Simulation summary

Formula & Space group & Functional & Plasma energy ħω_p [eV] & v_F,rms [×10⁵ m/s] & ρλ [×10⁻¹⁶ Ω m²] & Lowest Drude plasma frequency [eV] & Largest principal value of ω_p [eV] & Best-axis ρλ [×10⁻¹⁶ Ω m²] \\
\hline
Mg3PdPt2 & Cmmm & DFT (r2SCAN) & 6.40 & 11.1 & 13.7 & 5.85 & 7.38 & 10.3 \\
LaInBi2 & P4/mmm & r2SCAN+rVV10 & 6.63 & 9.69 & 11.4 & 5.22 & 7.23 & 9.81 \\
TiTaPd2 & P4/mmm & DFT (r2SCAN) & 5.34 & 4.89 & 8.80 & 4.64 & 5.66 & 7.82 \\
Pd5AgGe & P4/mmm & DFT (r2SCAN) & 5.17 & 6.88 & 13.4 & 4.73 & 5.38 & 12.5 \\
Mg3Pd2Ga2 & R-3m & DFT (r2SCAN) & 6.27 & 10.4 & 13.5 & 2.65 & 7.45 & 9.70 \\
ZrNbNi & P21/m & DFT (r2SCAN) & 4.30 & 4.59 & 13.8 & 2.69 & 4.94 & 11.0 \\
V2MoCr8 & C2/m & DFT (r2SCAN) & 3.88 & 3.97 & 14.2 & 2.86 & 5.17 & 7.65 \\
YAu4Ga & P2/m & DFT (r2SCAN) & 5.28 & 7.66 & 14.6 & 4.73 & 5.75 & 12.3 \\
TiMo2Cr2 & Cmcm & DFT (r2SCAN) & 5.19 & 4.57 & 9.23 & 3.91 & 5.93 & 6.98 \\
Sr5Bi3 & P63/mcm & r2SCAN+rVV10 & 0.52 & 2.67 & 554 & 0.33 & 0.76 & 291 \\
Sr5In & C2/m & DFT (r2SCAN) & 1.98 & 3.17 & 46.3 & 1.21 & 2.75 & 30.7 \\
LaRhGa2 & Cmcm & DFT (r2SCAN) & 3.94 & 4.89 & 16.3 & 3.78 & 4.18 & 14.5 \\
Sc4CoNi2 & R-3m & DFT (r2SCAN) & 3.42 & 4.01 & 17.5 & 3.28 & 3.49 & 16.8 \\
CaHg2 & P6/mmm & DFT (r2SCAN) & 5.20 & 7.86 & 15.9 & 4.77 & 5.96 & 13.9 \\
Sr2PdSi & Amm2 & DFT (r2SCAN) & 2.90 & 4.18 & 28.1 & 1.30 & 4.54 & 13.5 \\
Ta3Ga & I-4 & DFT (r2SCAN) & 1.70 & 1.64 & 29.7 & 1.64 & 1.82 & 27.2 \\
RuRh2Pd2 & P-3m1 & DFT (r2SCAN) & 6.71 & 4.75 & 5.64 & 4.40 & 7.61 & 4.36 \\
NdFe4B4 & P42/n & DFT (r2SCAN) & 1.15 & 1.20 & 48.3 & 1.09 & 1.25 & 44.2 \\
Y2Pd3Pt3 & Pmmm & DFT (r2SCAN) & 4.68 & 5.31 & 13.4 & 3.97 & 5.26 & 10.6 \\
ordered La2NBr0.5Cl0.5 & P-6m2 & DFT (r2SCAN) & 2.07 & 4.28 & 54.8 & 0.71 & 2.48 & 39.1 \\
Ca6Ag3Zn & P21/m & DFT (r2SCAN) & 2.58 & 3.42 & 28.1 & 2.33 & 2.82 & 23.8 \\
Ag2VF8 & C2/m & r2SCAN+rVV10 & 1.61 & 3.38 & 63.9 & 0.06 & 2.78 & 21.5 \\
Ba2MgAu4In3 & P-4m2 & DFT (r2SCAN) & 4.07 & 4.94 & 16.4 & 3.93 & 4.14 & 15.0 \\
CeZnIn & P63/mmc & DFT (r2SCAN) & 1.80 & 2.91 & 51.0 & 1.62 & 1.88 & 50.2 \\